Simulation summary

crystal & space group & functional & volume [Å³ per atom] \\
\hline
Nb₄SiGeC₂ & P6̄m2, #187 & SG4 & 13.8 \\